crystal  symmetry  functional  result
hexagonal In3Cu2RhMg3  P-62m, #189  r2SCAN  volume of the conventional unit cell (9 atoms) 161.3 Å³
orthorhombic ReTiHf  Imma, #74  r2SCAN  volume of the conventional unit cell (12 atoms) 210.8 Å³
hexagonal Al3IrNb2  P63/mmc, #194  r2SCAN  volume of the conventional unit cell (Z = 2) 185.1 Å³
RuNb2O7  C2221  r2SCAN+rVV10  volume of the conventional unit cell (40 atoms) 457.2 Å³
monoclinic C6H10S2  P21/c, #14  r2SCAN+rVV10  volume of the conventional unit cell (72 atoms) 751.0 Å³
orthorhombic SnGe6Se5Te2  Imm2, #44  r2SCAN  volume of the conventional unit cell 713.0 Å³; number of atoms in the cell 28
BaLa3Pd  Pm-3m  LDA  volume of the conventional unit cell 187.0 Å³; number of atoms in the cell 5
monoclinic Hf2PtSr3O9  P21/c, #14  r2SCAN  volume of the conventional unit cell (Z = 4) 791.4 Å³; volume per atom 13.19 Å³
orthorhombic Pb3STeSe  Cmcm, #63  PBEsol  volume of the conventional unit cell (24 atoms) 703.4 Å³
monoclinic CrMoAs4  Cm, #8  HSEsol  volume of the conventional unit cell (12 atoms) 183.4 Å³
trigonal Al4N2AsSb  P3m1, #156  LDA  volume of the conventional unit cell 125.7 Å³; number of formula units Z 1
rhombohedral GeSi3  R-3m, #166  PBEsol  volume of the conventional unit cell (hexagonal axes) 495.2 Å³; number of atoms in the cell 24
tetragonal Ga2NiMgBa  P4/mmm, #123  r2SCAN  volume of the conventional unit cell 109.3 Å³; number of formula units Z 1